With MACE-MPA-0 (machine-learned potential), we obtain for rhombohedral Sr2N in #166 a formation energy from the elements of -0.6 eV/atom.
With r2SCAN+rVV10, we obtain for cubic CsRbCl2 in #225 a formation energy from the elements of -2.3 eV/atom.